First-principles data

crystal	space group	theory	result
tetragonal Ta5Mo4Au	P4/mmm, #123	r2SCAN	conventional cell volume (10 atoms) 169.2 Å³
SrAgAuSnSe4	C2	r2SCAN	conventional cell volume 449.7 Å³; number of formula units Z 2